According to r²SCAN, triclinic O10Si3SrY2 (P-1) has a heat capacity at 50 K and constant volume of 40 J/(mol K), a heat capacity at 100 K and constant volume of 112 J/(mol K), a heat capacity at 200 K and constant volume of 214 J/(mol K), a heat capacity at 298 K and constant volume of 274 J/(mol K), a heat capacity at 600 K and constant volume of 352 J/(mol K) and a heat capacity at 1000 K and constant volume of 381 J/(mol K). According to r²SCAN, monoclinic CuMg11Sr (C2/m) has an energy above hull (E_hull) of 30 meV/atom, a crystal binding energy relative to isolated atoms of 1.92 eV/atom, a DOS at E_F of 0.48 per eV per atom, a bare Sommerfeld coefficient of 14.7 mJ/(mol K²) and a ρ of 2.29 g/cc.